Computed values

PBE+U predicts that β-FeSO4 has a spin moment of Fe of 3.41 μB. Measurements on FeSO4 (orthorhombic, Cmcm) find an ordered moment of 4.1 μB (for Fe, 4.2 K).